Calculated properties

formula  space group  theory  result
tetragonal CaGa2PdPt  P4/nmm  DFT-r2SCAN  formation energy relative to the convex hull 0.0 meV/atom; E_coh per atom 4.39 eV atom⁻¹; density of states at the Fermi level 0.53 per eV per atom; bare Sommerfeld coefficient 6.25 mJ/(mol K²); density ρ 8.54 g/cc; ΔEf with SOC -0.875 eV atom⁻¹
orthorhombic Al3Sc2Zn  Pmm2  DFT-r2SCAN  formation energy relative to the convex hull 11 meV/atom; E_coh per atom 3.88 eV atom⁻¹; density of states at the Fermi level 0.41 per eV per atom; bare Sommerfeld coefficient 5.82 mJ/(mol K²); density ρ 3.64 g/cc
orthorhombic Ca3Se4Sn  Cmmm  PET-OMAD-S (machine-learned potential)  wavenumber of the lowest-lying optical phonon at the Brillouin zone centre (negative if imaginary) 61.20 cm^-1; linear CTE α_avg (300 K) 15.00 ×10⁻⁶ K⁻¹; macroscopic Grüneisen parameter at room temperature 1.484; isobaric heat capacity Cp at room temperature 196.16 J/(mol K); S at 298.15 K 308.32 J/(mol K)
monoclinic GaMg3Pt  P21/c  DFT-r2SCAN  formation energy relative to the convex hull 75 meV/atom; E_coh per atom 3.23 eV atom⁻¹; density of states at the Fermi level 0.32 per eV per atom; bare Sommerfeld coefficient 3.70 mJ/(mol K²); density ρ 5.96 g/cc; ΔEf with SOC -0.486 eV atom⁻¹
monoclinic MgMo2O7  P21/c  DFT-r2SCAN  molar heat capacity at constant volume at 50 K 41 J/(mol K); molar heat capacity at constant volume at 100 K 88 J/(mol K); molar heat capacity at constant volume at 200 K 150 J/(mol K); molar heat capacity at constant volume at 298 K 182 J/(mol K); molar heat capacity at constant volume at 600 K 224 J/(mol K); molar heat capacity at constant volume at 1000 K 239 J/(mol K)
tetragonal NiPt3  P4/mmm  DFT-r2SCAN  formation energy relative to the convex hull 3 meV/atom; E_coh per atom 5.52 eV atom⁻¹; density of states at the Fermi level 0.70 per eV per atom; bare Sommerfeld coefficient 6.64 mJ/(mol K²); density ρ 18.78 g/cc; ΔEf with SOC -0.087 eV atom⁻¹
tetragonal Am2O5S2Ti2  I4/mmm  DFT-r2SCAN  E_coh per atom 6.05 eV atom⁻¹; density of states at the Fermi level 0.06 per eV per atom; bare Sommerfeld coefficient 1.5 mJ/(mol K²); density ρ 7.14 g/cc; ΔEf with SOC -2.985 eV atom⁻¹
Np2Au3Al4Si2  Cmmm  DFT-r2SCAN  formation energy relative to the convex hull 0.0 meV/atom; E_coh per atom 4.52 eV atom⁻¹; density of states at the Fermi level 0.36 per eV per atom; bare Sommerfeld coefficient 9.2 mJ/(mol K²); density ρ 9.53 g/cc; ΔEf with SOC -0.639 eV atom⁻¹